{"compound": "Ag2CdSiTe3S", "space_group": "Cm, No. 8", "system": "electrons", "method": "r²SCAN + SOC", "remark": "The undoped crystal's own electrons and holes change the coefficient by 10 μV/K or more up to 10¹⁸ per cm³ at 900 K, and the second set's often at heavier doping and lower temperature too. Those values hang on the gap, and on giving electrons and holes the same relaxation time. r2SCAN usually makes a gap too narrow. HSE06 gives these bands a gap of 1.13 eV", "maximum S²σ/τ at 300 K [×10¹⁰ W/(m K² s)]": 3.4, "maximum S²σ/τ at 600 K [×10¹⁰ W/(m K² s)]": 13, "maximum S²σ/τ at 900 K [×10¹⁰ W/(m K² s)]": 26}
{"compound": "KAuTe", "space_group": "P63/mmc", "system": "electrons", "method": "r²SCAN + SOC", "remark": "The undoped crystal's own electrons and holes change the coefficient by 10 μV/K or more up to 10¹⁹ per cm³ at 300 K, up to 10¹⁹ at 600 K and up to 10²⁰ at 900 K, and the second set's often at heavier doping and lower temperature too. Those values hang on the overlap, and on giving electrons and holes the same relaxation time. r2SCAN can close a real gap", "maximum S²σ/τ at 300 K [×10¹⁰ W/(m K² s)]": 3.5, "maximum S²σ/τ at 600 K [×10¹⁰ W/(m K² s)]": 9.0, "maximum S²σ/τ at 900 K [×10¹⁰ W/(m K² s)]": 13}
{"compound": "TlAgSe", "space_group": "Pnma, No. 62", "system": "electrons", "method": "HSE06 + SOC", "maximum S²σ/τ at 300 K [×10¹⁰ W/(m K² s)]": 11, "maximum S²σ/τ at 600 K [×10¹⁰ W/(m K² s)]": 34, "maximum S²σ/τ at 900 K [×10¹⁰ W/(m K² s)]": 61}
{"compound": "MgHfNi2Bi2", "space_group": "I-42d", "system": "holes", "method": "r²SCAN + SOC", "remark": "The undoped crystal's own electrons and holes change the coefficient by 10 μV/K or more up to 10¹⁸ per cm³ at 300 K, up to 10¹⁹ at 600 K and up to 10²⁰ at 900 K, and the second set's often at heavier doping and lower temperature too. Those values hang on the gap, and on giving electrons and holes the same relaxation time. HSE06 gives these bands a gap of 0.26 eV", "maximum power factor per unit relaxation time (PF/τ) for Seebeck magnitudes ≥ 100 μV/K at 300 K [×10¹⁰ W/(m K² s)]": 2.9, "maximum power factor per unit relaxation time (PF/τ) for Seebeck magnitudes ≥ 100 μV/K at 600 K [×10¹⁰ W/(m K² s)]": 18}
{"compound": "Ag2ZnSnTe3S", "space_group": "Cm, No. 8", "system": "holes", "method": "r²SCAN + SOC", "remark": "The undoped crystal's own electrons and holes change the coefficient by 10 μV/K or more up to 10¹⁹ per cm³ at 300 K, up to 10²⁰ at 600 K and up to 10²⁰ at 900 K, and the second set's often at heavier doping and lower temperature too. Those values, of which some even have their sign reversed, hang on the gap, and on giving electrons and holes the same relaxation time. r2SCAN usually makes a gap too narrow. HSE06 gives these bands a gap of 0.39 eV", "maximum S²σ/τ at 300 K [×10¹⁰ W/(m K² s)]": 13, "maximum S²σ/τ at 600 K [×10¹⁰ W/(m K² s)]": 33, "maximum S²σ/τ at 900 K [×10¹⁰ W/(m K² s)]": 47}
{"compound": "D022 NbAl3", "system": "electrons", "method": "HSE06 + SOC", "maximum S²σ/τ at 300 K [×10¹⁰ W/(m K² s)]": 1.3, "maximum S²σ/τ at 600 K [×10¹⁰ W/(m K² s)]": 3.9, "maximum S²σ/τ at 900 K [×10¹⁰ W/(m K² s)]": 6.8}
{"compound": "BN", "space_group": "P6_3/mmc, No. 194", "system": "holes", "method": "HSE06 + SOC", "maximum S²σ/τ at 300 K [×10¹⁰ W/(m K² s)]": 8.4, "maximum S²σ/τ at 600 K [×10¹⁰ W/(m K² s)]": 24, "maximum S²σ/τ at 900 K [×10¹⁰ W/(m K² s)]": 46}
{"compound": "ScSe2", "space_group": "C2/m, No. 12", "system": "electrons", "method": "r²SCAN + SOC", "maximum S²σ/τ at 300 K [×10¹⁰ W/(m K² s)]": 11, "maximum S²σ/τ at 600 K [×10¹⁰ W/(m K² s)]": 27, "maximum S²σ/τ at 900 K [×10¹⁰ W/(m K² s)]": 46}
{"compound": "MgHg4S5", "space_group": "I-4m2, No. 119", "system": "electrons", "method": "r²SCAN + SOC", "remark": "The undoped crystal's own electrons and holes change the coefficient by 10 μV/K or more up to 10¹⁸ per cm³ at 600 K and up to 10¹⁸ at 900 K, and the second set's often at heavier doping and lower temperature too. Those values hang on the gap, and on giving electrons and holes the same relaxation time. r2SCAN usually makes a gap too narrow", "maximum S²σ/τ at 300 K [×10¹⁰ W/(m K² s)]": 1.0, "maximum S²σ/τ at 600 K [×10¹⁰ W/(m K² s)]": 2.9, "maximum S²σ/τ at 900 K [×10¹⁰ W/(m K² s)]": 5.2}
{"compound": "double perovskite Ca2AlTaO6", "system": "electrons", "method": "HSE06 + SOC", "maximum power factor per unit relaxation time (PF/τ) for Seebeck magnitudes ≥ 100 μV/K at 300 K [×10¹⁰ W/(m K² s)]": 8.9}
{"compound": "β-NaCaAlF6", "system": "electrons", "method": "r²SCAN + SOC", "maximum S²σ/τ at 300 K [×10¹⁰ W/(m K² s)]": 3.2, "maximum S²σ/τ at 600 K [×10¹⁰ W/(m K² s)]": 9.1, "maximum S²σ/τ at 900 K [×10¹⁰ W/(m K² s)]": 17}
{"compound": "CaMg3O4", "space_group": "Pmmm, No. 47", "system": "electrons", "method": "HSE06 + SOC", "maximum S²σ/τ at 300 K [×10¹⁰ W/(m K² s)]": 2.5, "maximum S²σ/τ at 600 K [×10¹⁰ W/(m K² s)]": 6.9, "maximum S²σ/τ at 900 K [×10¹⁰ W/(m K² s)]": 12}
{"compound": "TeO2", "space_group": "Ima2, No. 46", "system": "electrons", "method": "r²SCAN + SOC", "maximum S²σ/τ at 300 K [×10¹⁰ W/(m K² s)]": 14, "maximum S²σ/τ at 600 K [×10¹⁰ W/(m K² s)]": 34, "maximum S²σ/τ at 900 K [×10¹⁰ W/(m K² s)]": 50}
{"compound": "NaLi2PO4", "space_group": "Pnma, No. 62", "system": "holes", "method": "r²SCAN + SOC", "remark": "The holes are so heavy that they may hop rather than move in bands, which the calculation assumes", "maximum S²σ/τ at 300 K [×10¹⁰ W/(m K² s)]": 14, "maximum S²σ/τ at 600 K [×10¹⁰ W/(m K² s)]": 15}
{"compound": "Sr2MgAsP", "space_group": "Cmc2_1, No. 36", "system": "electrons", "method": "r²SCAN + SOC", "maximum power factor per unit relaxation time (PF/τ) for Seebeck magnitudes ≥ 100 μV/K at 300 K [×10¹⁰ W/(m K² s)]": 3.8, "maximum power factor per unit relaxation time (PF/τ) for Seebeck magnitudes ≥ 100 μV/K at 600 K [×10¹⁰ W/(m K² s)]": 17}
{"compound": "InS", "space_group": "P6_3/mmc, No. 194", "system": "holes", "method": "HSE06 + SOC", "maximum S²σ/τ at 300 K [×10¹⁰ W/(m K² s)]": 6.5, "maximum S²σ/τ at 600 K [×10¹⁰ W/(m K² s)]": 16}
{"compound": "TlAlF4", "space_group": "I4/mcm, No. 140", "system": "holes", "method": "HSE06 + SOC", "maximum S²σ/τ at 300 K [×10¹⁰ W/(m K² s)]": 28, "maximum S²σ/τ at 600 K [×10¹⁰ W/(m K² s)]": 49, "maximum S²σ/τ at 900 K [×10¹⁰ W/(m K² s)]": 57}
{"compound": "C6H3CsN2O6", "space_group": "P-1, No. 2", "system": "electrons", "method": "HSE06 + SOC", "maximum S²σ/τ at 300 K [×10¹⁰ W/(m K² s)]": 7.9, "maximum S²σ/τ at 600 K [×10¹⁰ W/(m K² s)]": 8.3, "maximum S²σ/τ at 900 K [×10¹⁰ W/(m K² s)]": 6.9}
{"compound": "Mg2TiTa2N6", "space_group": "C2/m, No. 12", "system": "electrons", "method": "r²SCAN + SOC", "remark": "The undoped crystal's own electrons and holes change the coefficient by 10 μV/K or more up to 10¹⁸ per cm³ at 900 K, and the second set's often at heavier doping and lower temperature too. Those values hang on the gap, and on giving electrons and holes the same relaxation time. r2SCAN usually makes a gap too narrow. HSE06 gives these bands a gap of 1.65 eV", "maximum S²σ/τ at 300 K [×10¹⁰ W/(m K² s)]": 11, "maximum S²σ/τ at 600 K [×10¹⁰ W/(m K² s)]": 34, "maximum S²σ/τ at 900 K [×10¹⁰ W/(m K² s)]": 58}
{"compound": "orthorhombic WO3", "space_group": "Pbcn, No. 60", "system": "electrons", "method": "HSE06 + SOC", "maximum S²σ/τ at 300 K [×10¹⁰ W/(m K² s)]": 12, "maximum S²σ/τ at 600 K [×10¹⁰ W/(m K² s)]": 28, "maximum S²σ/τ at 900 K [×10¹⁰ W/(m K² s)]": 43}
{"compound": "AgAuO2", "space_group": "P2_1/c, No. 14", "system": "electrons", "method": "HSE06 + SOC", "maximum S²σ/τ at 300 K [×10¹⁰ W/(m K² s)]": 12, "maximum S²σ/τ at 600 K [×10¹⁰ W/(m K² s)]": 30, "maximum S²σ/τ at 900 K [×10¹⁰ W/(m K² s)]": 47}
{"compound": "Cd(N2H5)2(SO4)2", "space_group": "P-1, No. 2", "system": "holes", "method": "HSE06 + SOC", "maximum S²σ/τ at 300 K [×10¹⁰ W/(m K² s)]": 11, "maximum S²σ/τ at 600 K [×10¹⁰ W/(m K² s)]": 17, "maximum S²σ/τ at 900 K [×10¹⁰ W/(m K² s)]": 19}
{"compound": "PrBi2O4Cl", "space_group": "P4/mmm, No. 123", "system": "holes", "method": "r²SCAN + SOC", "maximum power factor per unit relaxation time (PF/τ) for Seebeck magnitudes ≥ 100 μV/K at 300 K [×10¹⁰ W/(m K² s)]": 14}
{"compound": "Ba(IO3)2", "space_group": "C2/c", "system": "electrons", "method": "HSE06 + SOC", "maximum S²σ/τ at 300 K [×10¹⁰ W/(m K² s)]": 14, "maximum S²σ/τ at 600 K [×10¹⁰ W/(m K² s)]": 28, "maximum S²σ/τ at 900 K [×10¹⁰ W/(m K² s)]": 37}
{"compound": "SrAg2SnS4", "space_group": "I222, No. 23", "system": "holes", "method": "r²SCAN + SOC", "remark": "The undoped crystal's own electrons and holes change the coefficient by 10 μV/K or more up to 10¹⁸ per cm³ at 600 K and up to 10¹⁹ at 900 K, and the second set's often at heavier doping and lower temperature too. Those values hang on the gap, and on giving electrons and holes the same relaxation time. r2SCAN usually makes a gap too narrow. HSE06 gives these bands a gap of 1.11 eV", "maximum S²σ/τ at 300 K [×10¹⁰ W/(m K² s)]": 3.2, "maximum S²σ/τ at 600 K [×10¹⁰ W/(m K² s)]": 8.7, "maximum S²σ/τ at 900 K [×10¹⁰ W/(m K² s)]": 15}
{"compound": "GaAlSe3", "space_group": "Cc, No. 9", "system": "electrons", "method": "r²SCAN + SOC", "maximum S²σ/τ at 300 K [×10¹⁰ W/(m K² s)]": 7.1, "maximum S²σ/τ at 600 K [×10¹⁰ W/(m K² s)]": 21, "maximum S²σ/τ at 900 K [×10¹⁰ W/(m K² s)]": 37}
{"compound": "rhombohedral PrZnPO", "system": "holes", "method": "r²SCAN + SOC", "maximum S²σ/τ at 300 K [×10¹⁰ W/(m K² s)]": 9.7, "maximum S²σ/τ at 600 K [×10¹⁰ W/(m K² s)]": 21, "maximum S²σ/τ at 900 K [×10¹⁰ W/(m K² s)]": 30}
{"compound": "Cs2TiF6", "space_group": "Fm-3m, No. 225", "system": "electrons", "method": "r²SCAN + SOC", "remark": "The electrons are so heavy that they may hop rather than move in bands, which the calculation assumes", "maximum S²σ/τ at 300 K [×10¹⁰ W/(m K² s)]": 2.3, "maximum S²σ/τ at 600 K [×10¹⁰ W/(m K² s)]": 1.3, "maximum S²σ/τ at 900 K [×10¹⁰ W/(m K² s)]": 0.89}
{"compound": "SrCaZr2O6", "space_group": "Cmmm, No. 65", "system": "holes", "method": "HSE06 + SOC", "maximum power factor per unit relaxation time (PF/τ) for Seebeck magnitudes ≥ 100 μV/K at 300 K [×10¹⁰ W/(m K² s)]": 17}
{"compound": "CsAl(NH2)4", "space_group": "P4/n", "system": "electrons", "method": "r²SCAN + SOC", "maximum S²σ/τ at 300 K [×10¹⁰ W/(m K² s)]": 2.7, "maximum S²σ/τ at 600 K [×10¹⁰ W/(m K² s)]": 7.3, "maximum S²σ/τ at 900 K [×10¹⁰ W/(m K² s)]": 13}
{"compound": "SiPN3", "space_group": "P2_1, No. 4", "system": "holes", "method": "r²SCAN + SOC", "maximum S²σ/τ at 300 K [×10¹⁰ W/(m K² s)]": 18, "maximum S²σ/τ at 600 K [×10¹⁰ W/(m K² s)]": 40, "maximum S²σ/τ at 900 K [×10¹⁰ W/(m K² s)]": 54}
{"compound": "K2ZnBr4", "space_group": "P2_1, No. 4", "system": "electrons", "method": "HSE06 + SOC", "maximum S²σ/τ at 300 K [×10¹⁰ W/(m K² s)]": 2.5, "maximum S²σ/τ at 600 K [×10¹⁰ W/(m K² s)]": 6.9, "maximum S²σ/τ at 900 K [×10¹⁰ W/(m K² s)]": 12}